{"formula": "Co1 Ru1 Ta1", "sg": "P6₃/mmc", "xc": "r²SCAN", "E_hull [meV per atom]": 55, "cohesion energy [eV/atom]": 6.56, "DOS at the Fermi level [per eV per atom]": 0.61, "bare linear specific-heat coefficient γb [mJ/(mol K²)]": 4.32, "crystallographic density Dx [g/cm³]": 13.87, "heat of formation with spin-orbit effects included [eV/atom]": -0.239}
{"formula": "B2 Se1 Ti5", "sg": "I4/mcm", "xc": "r²SCAN", "E_hull [meV per atom]": 28, "cohesion energy [eV/atom]": 5.56, "DOS at the Fermi level [per eV per atom]": 0.70, "bare linear specific-heat coefficient γb [mJ/(mol K²)]": 13.20, "crystallographic density Dx [g/cm³]": 5.32}
{"formula": "Ni9InSn2", "sg": "P4/mmm", "xc": "PBEsol+DMFT", "Sommerfeld coefficient γ [mJ/(mol K²)]": 45.53}
{"formula": "Cu2 Pt1 Sc5", "sg": "I4/mcm", "xc": "r²SCAN", "E_hull [meV per atom]": 42, "cohesion energy [eV/atom]": 4.70, "DOS at the Fermi level [per eV per atom]": 1.05, "bare linear specific-heat coefficient γb [mJ/(mol K²)]": 19.84, "crystallographic density Dx [g/cm³]": 5.85, "heat of formation with spin-orbit effects included [eV/atom]": -0.497}
{"formula": "C4 Cr6 Hf1 N4 Ti1", "sg": "P-1", "xc": "PBEsol+DMFT", "Sommerfeld coefficient γ [mJ/(mol K²)]": 19.82}
{"formula": "VCo2Ni", "sg": "R-3m", "case": "(0001) surface, 12.0 Å film", "xc": "PBEsol+DMFT", "Sommerfeld coefficient γ [mJ/(mol K²)]": 23.636}
{"formula": "MgCu3Zn2", "sg": "P63/mmc", "xc": "r²SCAN", "E_hull [meV per atom]": 53, "cohesion energy [eV/atom]": 2.82, "DOS at the Fermi level [per eV per atom]": 0.22, "bare linear specific-heat coefficient γb [mJ/(mol K²)]": 3.12, "crystallographic density Dx [g/cm³]": 7.04}
{"formula": "As2 Bi3 Te1 Y6", "sg": "C2/m", "xc": "r2SCAN+rVV10", "E_hull [meV per atom]": 35, "cohesion energy [eV/atom]": 4.97, "DOS at the Fermi level [per eV per atom]": 0.20, "bare linear specific-heat coefficient γb [mJ/(mol K²)]": 5.6, "crystallographic density Dx [g/cm³]": 7.00, "heat of formation with spin-orbit effects included [eV/atom]": -1.431}
{"formula": "Au3 Sc2 Zr1", "sg": "P2/m", "xc": "r²SCAN", "E_hull [meV per atom]": 45, "cohesion energy [eV/atom]": 4.73, "DOS at the Fermi level [per eV per atom]": 0.72, "bare linear specific-heat coefficient γb [mJ/(mol K²)]": 10.14, "crystallographic density Dx [g/cm³]": 10.96, "heat of formation with spin-orbit effects included [eV/atom]": -0.766}
{"formula": "Pd1 Pt1 S2", "sg": "Pmmm", "xc": "r²SCAN", "50 K vibrational entropy [J/(mol K)]": 12.4, "100 K vibrational entropy [J/(mol K)]": 36.0, "200 K vibrational entropy [J/(mol K)]": 78.4, "298 K vibrational entropy [J/(mol K)]": 111.2, "600 K vibrational entropy [J/(mol K)]": 175.6, "1000 K vibrational entropy [J/(mol K)]": 225.6}
{"formula": "La1 O6 Sb1 Zr1", "sg": "P312", "xc": "r²SCAN", "molar heat capacity at constant volume at 50 K [J/(mol K)]": 31.5, "molar heat capacity at constant volume at 100 K [J/(mol K)]": 73.8, "molar heat capacity at constant volume at 200 K [J/(mol K)]": 137.7, "molar heat capacity at constant volume at 298 K [J/(mol K)]": 172.8, "molar heat capacity at constant volume at 600 K [J/(mol K)]": 208.8, "molar heat capacity at constant volume at 1000 K [J/(mol K)]": 218.7}
{"formula": "Rb2SiF6", "sg": "Fm-3m", "xc": "r²SCAN", "molar heat capacity at constant volume at 50 K [J/(mol K)]": 63.0, "molar heat capacity at constant volume at 100 K [J/(mol K)]": 100.8, "molar heat capacity at constant volume at 200 K [J/(mol K)]": 150.3, "molar heat capacity at constant volume at 298 K [J/(mol K)]": 179.1, "molar heat capacity at constant volume at 600 K [J/(mol K)]": 209.7, "molar heat capacity at constant volume at 1000 K [J/(mol K)]": 218.7}